DFT results

F-43m InSb(110) on R-3m NaHoS2(10-14)
functional: r2SCAN+rVV10
interfacial work of separation: 0.32 J m-2
shortest distance across the interface: 2.73 Å
interfacial dipole energy: 0.39 eV